Simulation summary

Formula & Symmetry & Functional & Result \\
\hline
tetragonal Ca4CuO5 & I4/m & MACE-MPA-0 (machine-learned potential) & cell volume V (Z = 2) 265.8 Å³ \\
monoclinic K2Sn2Se5 & C2/c & PET-MAD-S 1.6 (machine-learned potential) & volume of the conventional unit cell (Z = 4) 1099 Å³ \\
LiCaZr2Pt12 & I4/mmm & PET-OMat-S (machine-learned potential) & cell volume (32 atoms) 520.0 Å³ \\
tetragonal Ti4Nb2O7 & I4/mmm & r²SCAN & unit cell volume (26 atoms) 284.2 Å³; volume per atom 10.93 Å³ \\
perovskite CsCaH3 & Pm-3m & SevenNet-0 (machine-learned potential) & conventional cell volume 98.92 Å³; number of atoms in the cell 5 \\
TaRuN2 & P-6 & PET-OMat-S (machine-learned potential) & unit-cell volume 135.4 Å³; number of formula units Z 3; volume per atom 11.28 Å³ \\
LiFe2Pd3Al6 & P-3m1 & LDA & conventional cell volume 151.7 Å³; number of formula units Z 1 \\
rhombohedral TlIF6 & R-3m & MS2 & volume of the unit cell (hexagonal axes) 444.2 Å³; number of formula units Z 3 \\
Ge9Se16F4 & P1 & r²SCAN+rVV10 & unit cell volume 751.1 Å³; number of formula units Z 1 \\
orthorhombic Li2Ba2BiSb & Imma & MACE-MPA-0 (machine-learned potential) & cell volume V (Z = 4) 766.9 Å³; volume per atom 31.95 Å³ \\
Ba2Ag4InGa3 & P-4m2 & r²SCAN & unit-cell volume (10 atoms) 243.1 Å³ \\
hexagonal CoNi6Cu2 & P-6m2 & r²SCAN & volume of the conventional unit cell 97.56 Å³; number of formula units Z 1; volume per atom 10.84 Å³ \\